Compound	Symmetry	System	Theory	Remark	Result
C8H12CuN6O4	P-1	-	r2SCAN+rVV10	-	heat of formation -0.14 eV atom⁻¹
Al(100)/1L MoSi$_{2}$N$_{4}$	-	-	r2SCAN+rVV10 with HSE06 band edges	this method failed a lab check: a barrier's change between two contacts, against spectra	electron barrier height 0.684 eV; hole barrier height 1.69 eV
ordered IrAsTe$_{0.75}$Se$_{0.25}$	No. 146	-	r2SCAN	-	calculated E$_{g}$^dir 1.542 eV
Sr$_{2}$PtAuN	No. 123	neutral interstitial Au, vs. pure elements, 30 atoms/cell	PET-OMat-S (machine-learned potential)	-	formation energy E$_{f}$ 0.90 eV
Nb$_{3}$CoN	No. 63	-	r2SCAN	-	mass per unit volume 8.39 g cm⁻³
Zn$_{4}$BeS$_{5}$	No. 119	-	derived from DFT (r2SCAN)	-	starting DFT (r2SCAN) gap for G0W0 3.15 eV
Ti4Ru	R-3m	(11-20) surface, 4.4 Å film	r2SCAN	-	electronic DOS in a window of about ±0.2 eV centered on the Fermi energy 1.582 states/eV per atom
NiPt(CN)6	Fm-3m	-	r2SCAN	-	number of 2p electrons per nitrogen atom in filled states 3.6; occupied N 2p band center relative to the valence band maximum -3.18 eV
Pd4AuTe	Cmmm	-	r2SCAN	-	mean atoms-in-molecules (AIM) charge on Pd -0.05 e; mean atoms-in-molecules (AIM) charge on Au -0.16 e; mean atoms-in-molecules (AIM) charge on Te 0.38 e
In$_{3}$SbS$_{6}$	No. 11	-	r2SCAN+rVV10 shifted to the HSE06 gap	-	calculated absorption onset relative to the band gap 0.15 eV; lowest photon energy with direct absorption coefficient α$_{dir}$ ≥ 10 μm⁻¹ 2.67 eV; direct contribution to the absorption coefficient at 589 nm 0.00 per μm; ideal PCE at 0.5 μm absorber thickness (direct transitions only) 13.2 %
Nb$_{2}$Ni	No. 129	-	HSE06	doubtful: it includes the strain energy of another functional's geometry	heat of formation -0.08 eV atom⁻¹
La$_{3}$Cu$_{2}$Zn$_{9}$	No. 71	-	r2SCAN	-	single-crystal elastic constant C11 135 GPa; single-crystal elastic constant C12 59.6 GPa; single-crystal elastic constant C13 38.9 GPa; single-crystal elastic constant C22 107 GPa; single-crystal elastic constant C23 60.5 GPa; single-crystal elastic constant C33 112 GPa